DFT results

Within PBE0, KSi₂P₃ in C2/c (on the r2SCAN structure) is found to have a theoretical band gap of 2.37 eV.